First-principles data

formula	space group	system	method	remark	result
Sn3InLa3	P-1, no. 2	neutral V(La) center (8-fold site), 28 atoms per supercell	r2SCAN+SOC	-	density of states N(E) averaged over approximately EF ± 0.4 eV 0.606 states/eV per atom
monoclinic Y2MoO6(100) on top of tetragonal BaWO4(112)	-	-	r2SCAN+rVV10 with HSE06 band edges	-	valence band discontinuity ΔEv (positive if higher in the film) 1.33 eV; conduction band discontinuity ΔEc (positive if higher in the film) -1.56 eV
Al2Ga4BSb7	R3m, no. 160	-	LDA	doubtful: it includes the strain energy of another functional's geometry	formation energy 0.03 eV/atom
Fm-3m MgS(100) on F-43m BN(100)	-	-	r2SCAN+rVV10 with HSE06 band edges	-	valence band discontinuity ΔEv (positive if higher in the film) 0.19 eV; conduction band discontinuity ΔEc (positive if higher in the film) -1.77 eV